DFT results

Zr3CoPtNiAl3 (P-6) by r2SCAN meta-GGA → theoretical E_gap 0.0 eV
SnAg2Rb2Se4 (C222, orthorhombic) by PBE0 → theoretical E_gap 2.4 eV
AlAs0.745Sb0.255 (F-43m, cubic), random mixed crystal by HSE06 hybrid DFT → theoretical E_gap 1.9 eV
BiSnNb6 (Pm-3, cubic) by DFT (PBEsol) → theoretical E_gap 0.0 eV
Ba5As2O2 (P4/mmm, tetragonal) by DD-r²SCANH with spin-orbit coupling → theoretical E_gap 1.3 eV
Ba2S3 (C2/m, monoclinic) by HSE06 hybrid DFT → theoretical E_gap 2.6 eV
Ca2BO3Cl (P21/c, monoclinic) by HSE06 hybrid DFT → theoretical E_gap 6.3 eV
GaAs (gallium monoarsenide) by r²SCAN+rVV10 → theoretical E_gap 1.0 eV [observed: band gap = 1.35 eV (cubic)]
TaY4N5 (I4, tetragonal) by HSE06 hybrid DFT → theoretical E_gap 0.0 eV
Pd2MgF8 (C2/m, monoclinic) by HSE06 hybrid DFT → theoretical E_gap 3.1 eV
SnCo2LaN (Cmcm, orthorhombic) by HSE06 hybrid DFT → theoretical E_gap 0.0 eV
ordered CaAs0.25P2.75 (P1, triclinic) by HSE06 hybrid DFT → theoretical E_gap 1.8 eV